Calculated properties

compound & space group & case & method & remark & result \\
\hline
orthorhombic Ni$_{12}$Co$_5$Fe & Cmmm & - & r2SCAN & - & net magnetic moment μ 1.14 Bohr magnetons per atom \\
rhombohedral P$_2$TeSe$_6$ & R3 & - & r2SCAN+rVV10 shifted to the HSE06 gap & - & computed energy difference ΔE (absorption onset minus band gap) 0.17 eV; direct absorption onset at α = 10 μm⁻¹ 2.06 eV; direct optical absorption coefficient α at λ = 589 nm 20 per μm; ideal solar cell efficiency for a 0.5 μm thick absorber with direct absorption only 20.2 % \\
trigonal ZnSiTeO$_6$ & P$\bar{3}$1c & - & r2SCAN & - & basal-plane hole effective mass 14 m₀; effective hole mass along the crystallographic c axis 2.0 m₀ \\
orthorhombic AuAsS & Pca2$_1$ & - & r2SCAN + spin-orbit coupling & The undoped crystal's own electrons and holes change the coefficient by 10 μV/K or more up to 10¹⁸ per cm³ at 600 K and up to 10¹⁹ at 900 K, and the second set's often at heavier doping and lower temperature too. Those values hang on the gap, and on giving electrons and holes the same relaxation time. r2SCAN usually makes a gap too narrow. HSE06 gives these bands a gap of 0.84 eV & undoped Seebeck coefficient α at 300 K (scattering rate ∝ DOS) -590 μV K⁻¹; undoped Seebeck coefficient α at 600 K (scattering rate ∝ DOS) -300 μV K⁻¹; undoped Seebeck coefficient α at 900 K (scattering rate ∝ DOS) -169 μV K⁻¹ \\
CaLaMg2Sn2 & P-3m1 & - & r2SCAN & - & nearest-neighbour Mg–Sn distance 2.87 Å; nearest-neighbour Ca–Mg distance 3.28 Å; nearest-neighbour La–Sn distance 3.48 Å \\
rhombohedral In$_4$CdMgSe$_8$ & R3m & - & r2SCAN+rVV10 & - & E above hull 13 meV per atom; cohesive energy 3.33 eV/atom; density ρ 5.62 g/cm3 \\
tetragonal Be$_4$FrAs$_3$ & P4/mmm & - & r2SCAN & - & mean Fr Bader volume 36.5 Å^3; mean Be Bader volume 2.7 Å^3; mean As Bader volume 35.6 Å^3 \\
tetragonal Ir$_4$Ru(100) surface & I4/m & 15.1 Å thick film & PBEsol & - & N(E) within ~0.2 eV of E$_F$ 1.098 states/eV per atom \\
cubic In$_2$Y$_6$O & Fm$\bar{3}$m & - & r2SCAN & - & reflectance at 450 nm 43 %; reflectance at 550 nm 54 %; reflectance at 633 nm 53 %; reflectance at 650 nm 53 % \\
tetragonal CuCoLa$_2$ & P4/mmm & - & r2SCAN & - & reflectance at 450 nm 55 %; reflectance at 550 nm 52 %; reflectance at 633 nm 45 %; reflectance at 650 nm 46 % \\
orthorhombic Bi$_3$Y$_4$Se & Cmmm & - & r2SCAN+rVV10 & - & optical dielectric constant (real part, 633 nm) 10; imaginary part of the dielectric function at 633 nm 10 \\
rhombohedral NpRbS$_2$ & R$\bar{3}$m & - & HSE06 & - & computed direct band gap 1.46 eV \\
monoclinic Fe$_2$Rb$_4$O$_5$(010) surface & C2/c & top layer Rb, then Rb and 2 O, from the bulk band edges & HSE06 & - & surface ionization potential 3.52 eV \\
orthorhombic AlCu$_3$Sr$_4$ & Pmm2 & - & r2SCAN & - & absorption cross section per unit volume of a small sphere in water from 400 to 700 nm 40 μm²/μm³; absorption cross section per unit volume of a small sphere in water from 700 to 1350 nm 7.2 μm²/μm³ \\
Y3Mg3CuAgZn & P-6 & - & r2SCAN & - & formation energy from the elements -0.27 eV/atom \\
Li6PaO6 & R-3m & - & r2SCAN & - & imaginary dielectric function ε$_2$ (interband only) at 0.5 eV 7.5; imaginary dielectric function ε$_2$ (interband only) at 0.75 eV 1.5; imaginary dielectric function ε$_2$ (interband only) at 1 eV 2.2; imaginary dielectric function ε$_2$ (interband only) at 1.25 eV 1.4; imaginary dielectric function ε$_2$ (interband only) at 1.5 eV 2.1; imaginary dielectric function ε$_2$ (interband only) at 2 eV 1.3 \\
marcasite FeTe2 & Pnnm & Ni on Fe's site & r2SCAN, against HSE06's band edges & - & E$_C$ − E$_D$ 0.75 eV; energy separation between the deepest defect level and the nearest band edge 0.34 eV; photon energy ħω_max at the maximum of the defect emission band 0.71 eV; classical capture barrier height in the configuration coordinate diagram 2.59 eV \\
triclinic CuMn$_2$P$_3$O$_{12}$ & P$\bar{1}$ & - & r2SCAN+U & - & effective valence band density of states (300 K) 8.3e+20 per cm³; splitting between the top valence band and the next same-spin band 0.09 eV; depth of the opposite-spin valence-band top below the VBM 0.49 eV \\
cubic TaZr$_3$C & Pm$\bar{3}$m & using the Ti$_3$TaC cell parameters & PBEsol & - & wavenumber of the lowest-lying optical phonon at the Brillouin zone centre (negative if imaginary) 174.5 cm⁻¹ \\
monoclinic In$_2$Cu$_2$SiS$_6$ & Cc & - & r2SCAN + spin-orbit coupling & The undoped crystal's own electrons and holes change the coefficient by 10 μV/K or more up to 10¹⁸ per cm³ at 600 K and up to 10¹⁹ at 900 K, and the second set's often at heavier doping and lower temperature too. Those values, of which some even have their sign reversed, hang on the gap, and on giving electrons and holes the same relaxation time. r2SCAN usually makes a gap too narrow. HSE06 gives these bands a gap of 1.69 eV & intrinsic electrical conductivity in the most conductive direction divided by the relaxation time at 600 K 0.0042 ×10¹⁸ per Ω m s; intrinsic electrical conductivity in the most conductive direction divided by the relaxation time at 900 K 0.098 ×10¹⁸ per Ω m s; undoped electrical conductivity over relaxation time along the second principal axis at 600 K 0.0036 ×10¹⁸ per Ω m s; undoped electrical conductivity over relaxation time along the second principal axis at 900 K 0.083 ×10¹⁸ per Ω m s; smallest principal value of intrinsic σ/τ at 600 K 0.0035 ×10¹⁸ per Ω m s; smallest principal value of intrinsic σ/τ at 900 K 0.083 ×10¹⁸ per Ω m s \\
rhombohedral AlLaO$_3$ & - & oxygen divacancy (VO–VO) & HSE06 & - & net spin moment at charge +4 0 μ_B; net spin moment at charge +2 0 μ_B; net spin moment at charge +1 1 μ_B; net spin moment at charge 0 0 μ_B \\
orthorhombic CuFe$_3$Pr$_2$B$_4$ & C222 & - & PBEsol & - & wavenumber of the lowest-lying optical phonon at the Brillouin zone centre (negative if imaginary) 108.6 cm⁻¹ \\
tetragonal W$_3$Ta & P4/mmm & - & r2SCAN & - & mean Ta Bader volume 14.0 Å^3; mean W Bader volume 17.1 Å^3 \\
film of epitaxial SrTiO$_3$ on Si(001), with 4 added O atoms & - & - & r2SCAN+rVV10 & not checked against measurements & clamped-ion relative permittivity of the film in the thickness direction 5.49 \\